| Crystal | Space group | Case | Theory | Remark | Result |
|---|---|---|---|---|---|
| tetragonal Sr₉In₄ | I4/m, no. 87 | - | r²SCAN | - | hull distance 19 meV/atom; atomisation energy per atom 2.37 eV atom⁻¹; density 3.97 g/cm³ |
| monoclinic Y₃RhAg | C2/m, no. 12 | - | r²SCAN | - | enthalpy of formation -0.47 eV atom⁻¹ |
| tetragonal Mn₃O₂F₄ | P4₂/mnm, no. 136 | at T = 600 K | r²SCAN+U | - | third- to second-order force ratio F_3/F_2 in percent at classical thermal displacements 25; percent 4-phonon contribution to τ⁻¹ of heat-carrying phonons 14; Wigner coherence term as a percentage of total κ_L 19 |
| orthorhombic cesium lead bromide | - | under uniaxial strain of -2.4% in the [010] direction | WC | - | theoretical E_g 2.86 eV |
| LaInO | P4/nmm | (100) surface, ending in half a plane of LaInO over LaInO | r²SCAN | - | surface energy σ 0.71 J/m² |
| triclinic CsBiCl₁₄ | P1, no. 1 | - | r²SCAN+rVV10 | - | ratio of bulk to shear moduli (K/G) 3.40; longitudinal wave speed c_L 2.11 km s⁻¹; shear wave velocity 0.97 km s⁻¹; average elastic wave velocity v_m 1.09 km s⁻¹; characteristic Debye temperature Θ 101 K; minimum lattice thermal conductivity 0.22 W/(m K) |
| hexagonal Ti₄C₂SeS | P6̄m2, no. 187 | - | r²SCAN | - | ε″ (interband, 0.5 eV) 58; ε″ (interband, 0.75 eV) 47; ε″ (interband, 1 eV) 38; ε″ (interband, 1.25 eV) 28; ε″ (interband, 1.5 eV) 17; ε″ (interband, 2 eV) 13 |
| tetragonal Sr₂AgAl₄Ge₃ | P4̄m2, no. 115 | - | r²SCAN | - | density of states at the Fermi level 0.28 per eV per atom |
| Ba5Ta4O14 | C2/m | - | r²SCAN | - | modulus of rigidity 58 GPa; Young's modulus 149 GPa |
| monoclinic PtTe₅ | P2/m, no. 10 | - | r²SCAN+rVV10 | - | Pt 5d PDOS at E_F (states/eV/Pt atom) 0.19; Te 5s PDOS at E_F (states/eV/Te atom) 0.019; Te 5p PDOS at E_F (states/eV/Te atom) 0.25 |
| Nb (111)/Na₂S (111) | - | - | r²SCAN+rVV10 with HSE06 band edges | this method failed a lab check: a barrier's change between two metals on one substrate | electron Schottky barrier 0.261 eV; hole Schottky barrier 3.32 eV |
| tetragonal Cs₅AgPoO₂ | P4/mmm, no. 123 | - | r²SCAN+SOC | - | magnitude of the valence-band spin splitting 0.00 meV; VB spin-splitting coefficient α 0.00 eV Å; spin splitting Δ_CB 0.00 meV; CB spin-splitting coefficient α 0.00 eV Å |
| triclinic RbP₁₅ | P1̄, no. 2 | - | r²SCAN+rVV10 shifted to the HSE06 gap | - | static index of refraction (electronic only) 2.77; high-frequency dielectric constant ε_∞ 7.69; n at 589 nm 3.10; Δn(λ → ∞) 0.383; birefringence Δn at 589 nm 0.604; direct-transition absorption onset at α = 1 × 10⁴ cm⁻¹ 2.34 eV |
| orthorhombic MnFeAl₁₂ | Amm2, no. 38 | - | r²SCAN | - | enthalpy of formation -0.12 eV atom⁻¹ |
| Sc5Bi | Cmmm | - | r²SCAN | - | enthalpy of formation -0.25 eV atom⁻¹ |
| (1 0 0)-oriented monoclinic Ba₄Si₃Br₂ surface | P2₁/c, no. 14 | outermost layer Br, subsurface Br | r²SCAN+rVV10 | - | surface energy σ 0.30 J/m² |